Ni$_4$P$_3$S$_5$ [R3]; r²SCAN, from the optical spectrum; free-carrier plasma frequency ω$_p$: 1.65 eV
K$_3$AuSe$_2$ [R$\bar{3}$c]; r²SCAN+rVV10; formation energy: -1.09 eV/atom
Na2Li4Br3Cl3 [P3m1]; r²SCAN; cell volume per atom: 23.7 Å³/atom
Na$_2$CdS$_2$ [P2/m]; r²SCAN+rVV10; cell volume per atom: 22.1 Å³/atom
NaLiN2O6 [R-3]; GGA-PBEsol; formation energy: -1.08 eV/atom
NaBeP [Pnma]; LAK; ρ: 2.38 g/cm3; energy above the convex hull of competing phases: 146 meV atom⁻¹
L12 HfAl3 [Pm-3m]; GGA-PBEsol; bulk resistivity at room temperature: 7.7 uOhm cm; vs measured: HfAl3 (I4/mmm): resistivity = 16.8 μΩ cm (293 K)
NaBF$_4$ (sodium borofluoride) [I$\bar{4}$]; DD-r²SCANH; bandgap difference (lowest direct − fundamental, DD-r2SCANH): 0.36 eV
Li$_3$NbPd$_2$ [P4/mmm]; r²SCAN; formation energy: -0.25 eV/atom
KIn$_2$F$_7$ [Cmmm]; r²SCAN; ρ: 4.45 g/cm3; energy above the convex hull of competing phases: -9 meV atom⁻¹; cohesive energy: 4.08 eV/atom; vs measured: KIn2F7 (P21/m): density = 4.58 g/cm³ (single crystal, measured density)
rock-salt titanium(III) nitride [Fm$\bar{3}$m], (001) surface plane, film 4.2 angstroms in thickness; PW91; WF: 2.72 eV; vs measured: TiN (Fm-3m): work function = 4.6 eV
ordered InP$_{0.75}$As$_{0.25}$ [P$\bar{4}$3m]; GFN1-xTB (tight binding); cell volume per atom: 26.9 Å³/atom
ScNiC$_2$ [P4/nmm]; r²SCAN; ρ: 5.22 g/cm3; cohesive energy: 6.35 eV/atom; density of states at the Fermi level: 0.416 per eV per atom
NaSnP [R3m]; r²SCAN+rVV10; cell volume per atom: 25.3 Å³/atom
Rb$_2$PtAs$_2$ [Cmcm]; HSE06; theoretical VBM–CBM gap: 1.36 eV
δ-AuSn [P63/mmc], at 2 GPa; PBE+D3(BJ); D(E) averaged from about 0.2 eV below to about 0.2 eV above E$_F$: 0.326 states/eV per atom; average Fermi velocity: 11.48 10⁵ m/s
LiPt$_2$Zn [Fm$\bar{3}$m]; r²SCAN; minimum over directions of the r2SCAN phonon-limited resistivity ρ at room temperature: 4.23 uOhm cm; r2SCAN electrical resistivity anisotropy ratio (max/min): 1; Ziman resistivity ρ$_e$-ph at T = 77 K (r²SCAN): 0.82 uOhm cm; temperature coefficient of resistivity (TCR) due to electron-phonon scattering at room temperature, calculated with r2SCAN: 0.36 % per K; Drude relaxation time at room temperature (r2SCAN): 24.1 fs; r2SCAN plasma frequency: 6.94 eV
Li$_2$Hg$_2$Te$_3$ [Imm2], temperature: 300, carriers: electrons, doping: 19; r²SCAN; electronic dielectric constant supplied to AMSET: 8.8
CuI grown in a hydrogen ambient (10^0 bar, 350 °C, anion share 0.4) with Li at a doping level of 10^15.5 cm⁻³; VASP (PBEsol with hybrid band edges) (remark: hydrogen from H2 or its compound with the anion, whichever gives it the lower chemical potential); log10 p (cm^-3): 18.59; log10 of the compensating charge concentration in cm⁻³: 18.43; decimal logarithm of the solubility in atoms per cubic centimetre: 21.43; chemical-potential supersaturation: -0.734 eV
Cu$_2$MoRu [P4/mmm]; PBEsol+SOC; D(E) averaged from about 0.2 eV below to about 0.2 eV above E$_F$: 0.717 states/eV per atom; average Fermi velocity: 3.528 10⁵ m/s
PdTe$_2$ (palladium ditelluride) [P$\bar{3}$m1]; WC; D(E) averaged from about 0.2 eV below to about 0.2 eV above E$_F$: 0.500 states/eV per atom; average Fermi velocity: 6.778 10⁵ m/s
B20 osmium monosilicide; r²SCAN, of the electrons alone, at long wavelengths; RI: 4.580; birefringence: 0.000
NbTcO$_4$ [C2/m]; r²SCAN; ρ: 6.25 g/cm3; energy above the convex hull of competing phases: 82 meV atom⁻¹; cohesive energy: 6.24 eV/atom; density of states at the Fermi level: 0.39 per eV per atom
KLaO$_2$ [R$\bar{3}$m]; PBEsol, harmonic; softest optical mode frequency at q = 0 in GGA-PBEsol (negative if unstable): 88 cm⁻¹; ω$_{max}$(Γ) (PBEsol, no NAC): 412 cm⁻¹; PBEsol frequency of the softest cell-doubling mode (negative values denote imaginary modes): 43 cm⁻¹; PBEsol frequency of the most unstable phonon mode (negative, or 0 if no mode is unstable): 0 cm⁻¹; upper edge of the PBEsol phonon spectrum: 483 cm⁻¹; mean vibrational frequency calculated with the PBEsol functional: 213 cm⁻¹
Rb$_2$Pd$_3$Te$_4$ [Fmmm]; HSE06; theoretical minimum direct band gap: 1.23 eV
LuNiH3 [Cmcm]; r²SCAN (remark: the magnetic order is undecided); total magnetic moment per atom: 0.15 Bohr magnetons per atom
K$_3$Ba$_2$SrBi$_3$ [Imm2]; r²SCAN+rVV10; formation energy: -0.85 eV/atom
RaBaCu$_4$O$_4$ [I$\bar{4}$m2]; r²SCAN; theoretical VBM–CBM gap: 1.59 eV
Na2WReO6 [P21/c]; r²SCAN+rVV10; ρ: 7.59 g/cm3; energy above the convex hull of competing phases: 27 meV atom⁻¹; cohesive energy: 5.70 eV/atom; density of states at the Fermi level: 0.11 per eV per atom
scheelite hafnium germanate; r²SCAN+rVV10; total magnetic moment per atom: 0.00 Bohr magnetons per atom
chalcopyrite-type LiPN$_2$; PBE0@PBE; theoretical smallest valence-to-conduction band gap at the same k-point: 6.675 eV
CoSb$_2$O$_6$ (cobalt(II) antimonate) [P$\bar{3}$1m]; r²SCAN+U; ρ: 6.32 g/cm3; energy above the convex hull of competing phases: 82 meV atom⁻¹